Calculated properties

With r²SCAN+rVV10, we obtain for Sn4BiSb5 (space group I4/mmm) an energy above the convex hull of 21 meV atom⁻¹, a cohesive energy of the solid of 3.03 eV per atom, a Fermi-level density of states of 0.43 per eV per atom, an unenhanced Sommerfeld coefficient γ of 10.1 mJ/(mol K²), a mass density of 7.38 g/cm3 and a ΔEf with SOC of 0.017 eV per atom.
With r²SCAN+rVV10, we obtain for HgIrBr6 (space group C2/m) an energy above the convex hull of 55 meV atom⁻¹, a cohesive energy of the solid of 2.50 eV per atom, a Fermi-level density of states of 0.33 per eV per atom, an unenhanced Sommerfeld coefficient γ of 6.32 mJ/(mol K²), a mass density of 6.33 g/cm3 and a ΔEf with SOC of -0.350 eV per atom.
Calculations on ZnRhTe (space group F-43m) with PBEsol+DMFT yield an electronic heat capacity coefficient of 3.417 mJ/(mol K²).
With r2SCAN, we obtain for ScTi5Ga6 (space group C2/m, #12) an energy above the convex hull of 29 meV atom⁻¹, a cohesive energy of the solid of 4.23 eV per atom, a Fermi-level density of states of 0.59 per eV per atom, an unenhanced Sommerfeld coefficient γ of 16.8 mJ/(mol K²) and a mass density of 6.09 g/cm3.
With PBEsol+DMFT, we obtain for ScNbBi (space group I4/mmm, #139) (lattice fixed to that of ScZrBi) an electronic heat capacity coefficient of 5.946 mJ/(mol K²).
Calculations on SnTaMoS6 (space group P3m1, #156) with PBEsol+DMFT yield an electronic heat capacity coefficient of 7.101 mJ/(mol K²).
With r2SCAN, we obtain for Eu3ThAl8 (space group R3m) an energy above the convex hull of 3 meV atom⁻¹, a cohesive energy of the solid of 3.89 eV per atom, a Fermi-level density of states of 0.52 per eV per atom, an unenhanced Sommerfeld coefficient γ of 14.9 mJ/(mol K²), a mass density of 5.81 g/cm3 and a ΔEf with SOC of -0.461 eV per atom.
Calculations on YIrAl (space group Pbcm, #57) with r2SCAN yield an energy above the convex hull of 25 meV atom⁻¹, a cohesive energy of the solid of 5.93 eV per atom, a Fermi-level density of states of 0.57 per eV per atom, an unenhanced Sommerfeld coefficient γ of 4.02 mJ/(mol K²), a mass density of 8.71 g/cm3 and a ΔEf with SOC of -0.975 eV per atom.
Calculations on LiHfRh4Zn2 (space group P4/mmm) with PBEsol+DMFT yield an electronic heat capacity coefficient of 9.984 mJ/(mol K²).
Calculations on RhAsP (space group P2_1/c, #14) with r2SCAN yield a phonon contribution to the entropy (T = 50 K) of 3.0 J/(mol K), a phonon contribution to the entropy (T = 100 K) of 15.9 J/(mol K), a phonon contribution to the entropy (T = 200 K) of 46.5 J/(mol K), a phonon contribution to the entropy (T = 298 K) of 71.1 J/(mol K), a phonon contribution to the entropy (T = 600 K) of 119.7 J/(mol K) and a phonon contribution to the entropy (T = 1000 K) of 157.2 J/(mol K).
With r2SCAN, we obtain for Ti2Sb (space group Pnma, #62) an energy above the convex hull of 29 meV atom⁻¹, a cohesive energy of the solid of 4.49 eV per atom, a Fermi-level density of states of 0.74 per eV per atom, an unenhanced Sommerfeld coefficient γ of 5.22 mJ/(mol K²), a mass density of 6.41 g/cm3 and a ΔEf with SOC of -0.521 eV per atom.
With r2SCAN, we obtain for SrCu6P2 (space group P4/mmm, #123) an energy above the convex hull of 8 meV atom⁻¹, a cohesive energy of the solid of 3.91 eV per atom, a Fermi-level density of states of 0.25 per eV per atom, an unenhanced Sommerfeld coefficient γ of 5.31 mJ/(mol K²) and a mass density of 6.48 g/cm3.
With r2SCAN, we obtain for stannite Cu2CdGeSe4 (space group I-42m, #121) a lowest optical phonon frequency at Γ (imaginary shown as negative) of 47.82 cm-1, an average linear thermal expansion coefficient at 300 K of 8.541 ppm/°C, a macroscopic Grüneisen parameter at 300 K of 0.966, a Cp (300 K) of 191.76 J/(mol K) and a third-law entropy at 298.15 K of 310.32 J/(mol K).
With r2SCAN, we obtain for TmMoO4Cl (space group C2/m) a phonon contribution to the entropy (T = 50 K) of 17.5 J/(mol K), a phonon contribution to the entropy (T = 100 K) of 54.6 J/(mol K), a phonon contribution to the entropy (T = 200 K) of 122.5 J/(mol K), a phonon contribution to the entropy (T = 298 K) of 173.6 J/(mol K), a phonon contribution to the entropy (T = 600 K) of 278.6 J/(mol K) and a phonon contribution to the entropy (T = 1000 K) of 363.3 J/(mol K).
With r2SCAN, we obtain for Ta2Co2GaSb (space group I-42d, #122) a heat capacity at constant volume (50 K) of 30.0 J/(mol K), a heat capacity at constant volume (100 K) of 82.8 J/(mol K), a heat capacity at constant volume (200 K) of 126.0 J/(mol K), a heat capacity at constant volume (298 K) of 138.0 J/(mol K), a heat capacity at constant volume (600 K) of 146.4 J/(mol K) and a heat capacity at constant volume (1000 K) of 148.8 J/(mol K).
With r2SCAN, we obtain for zeta-Fe2N-type W2C a mass-specific heat capacity at 300 K of 0.160 J/(g K) and an electronic contribution to the heat capacity of 0.9 J/(mol K).
With r2SCAN, we obtain for Ca8Rh2Cu (space group Cm, #8) an energy above the convex hull of 77 meV atom⁻¹, a cohesive energy of the solid of 3.03 eV per atom, a Fermi-level density of states of 0.53 per eV per atom, an unenhanced Sommerfeld coefficient γ of 13.8 mJ/(mol K²) and a mass density of 2.97 g/cm3.
With r²SCAN+D4, harmonic, we obtain for GeS2 (space group P42/nmc) a band-edge frequency ratio f_upper/f_lower of the first phononic bandgap calculated with r2SCAN (1 if no gap exists) of 1.35, a zero-point energy EZP from r2SCAN phonons of 44.9 meV atom⁻¹ and a r2SCAN vibrational entropy at 298 K of 81.9 J/(mol K). Measurements on GeS2 (phase not stated) find a standard entropy of 87.4 J/(mol K) (298 K).
With r2SCAN, we obtain for TiMnPt14 (space group P4/mmm) an energy above the convex hull of 33 meV atom⁻¹, a cohesive energy of the solid of 5.84 eV per atom, a Fermi-level density of states of 1.11 per eV per atom, an unenhanced Sommerfeld coefficient γ of 41.8 mJ/(mol K²), a mass density of 19.42 g/cm3 and a ΔEf with SOC of -0.363 eV per atom.
Calculations on HfPd6Au5 (space group Cmmm, #65) with r2SCAN yield an energy above the convex hull of 0.0 meV atom⁻¹, a cohesive energy of the solid of 4.40 eV per atom, a Fermi-level density of states of 0.33 per eV per atom, an unenhanced Sommerfeld coefficient γ of 9.2 mJ/(mol K²), a mass density of 15.32 g/cm3 and a ΔEf with SOC of -0.396 eV per atom.
Calculations on HoAuSn (space group F-43m) with r2SCAN yield a phonon contribution to the entropy (T = 50 K) of 18.9 J/(mol K), a phonon contribution to the entropy (T = 100 K) of 53.1 J/(mol K), a phonon contribution to the entropy (T = 200 K) of 99.0 J/(mol K), a phonon contribution to the entropy (T = 298 K) of 127.8 J/(mol K), a phonon contribution to the entropy (T = 600 K) of 179.4 J/(mol K) and a phonon contribution to the entropy (T = 1000 K) of 217.5 J/(mol K).
Calculations on TmCu2In (space group Fm-3m) with r2SCAN yield an energy above the convex hull of 33 meV atom⁻¹, a Fermi-level density of states of 0.32 per eV per atom, an unenhanced Sommerfeld coefficient γ of 3.08 mJ/(mol K²) and a mass density of 9.87 g/cm3.
With PBEsol+DMFT, we obtain for ScRhPtZn (space group F-43m) an electronic heat capacity coefficient of 5.176 mJ/(mol K²).
Calculations on PdSb2O4 (space group P4/ncc, #130) with r2SCAN yield an energy above the convex hull of 125 meV atom⁻¹, a cohesive energy of the solid of 4.10 eV per atom, a Fermi-level density of states of 0.11 per eV per atom, an unenhanced Sommerfeld coefficient γ of 1.89 mJ/(mol K²), a mass density of 6.28 g/cm3 and a ΔEf with SOC of -1.150 eV per atom.
Calculations on the (110) surface plane of VHfTaC3 (space group I4mm, #107) (4.4 Å thin film) with PBEsol+DMFT yield an electronic heat capacity coefficient of 7.818 mJ/(mol K²).
Calculations on ZrPtPdZn (space group F-43m) with PBEsol+DMFT yield an electronic heat capacity coefficient of 5.792 mJ/(mol K²).
Calculations on TaNb3Ir5 (space group Imm2, #44) with PBEsol+DMFT yield an electronic heat capacity coefficient of 12.321 mJ/(mol K²).
With r2SCAN, we obtain for Ni2In3 with Ga on 4 of 12 In sites a ΔV/V on formation from the elements of -12.8 %, a formation enthalpy of -0.283 eV/atom and a formation energy relative to competing phases of 0.0079 eV/atom.
With r²SCAN+rVV10, we obtain for HgAsP (space group P-1, #2) an energy above the convex hull of 105 meV atom⁻¹, a cohesive energy of the solid of 2.34 eV per atom, a Fermi-level density of states of 0.28 per eV per atom, an unenhanced Sommerfeld coefficient γ of 2.01 mJ/(mol K²), a mass density of 7.49 g/cm3 and a ΔEf with SOC of 0.107 eV per atom.
Calculations on CaPd6Bi (space group P4/mmm, #123) with r2SCAN yield an energy above the convex hull of 22 meV atom⁻¹, a cohesive energy of the solid of 4.02 eV per atom, a Fermi-level density of states of 0.39 per eV per atom, an unenhanced Sommerfeld coefficient γ of 7.28 mJ/(mol K²), a mass density of 10.76 g/cm3 and a ΔEf with SOC of -0.362 eV per atom.
With r2SCAN, we obtain for Pd4Cu3Sb2 (space group C2/m, #12) an energy above the convex hull of 64 meV atom⁻¹, a cohesive energy of the solid of 3.92 eV per atom, a Fermi-level density of states of 0.39 per eV per atom, an unenhanced Sommerfeld coefficient γ of 8.28 mJ/(mol K²), a mass density of 10.43 g/cm3 and a ΔEf with SOC of -0.227 eV per atom.
Calculations on La2Ni2Sn (space group C2/c, #15) with r2SCAN yield an energy above the convex hull of 52 meV atom⁻¹, a cohesive energy of the solid of 4.61 eV per atom, a Fermi-level density of states of 0.60 per eV per atom, an unenhanced Sommerfeld coefficient γ of 7.05 mJ/(mol K²), a mass density of 7.67 g/cm3 and a ΔEf with SOC of -0.526 eV per atom.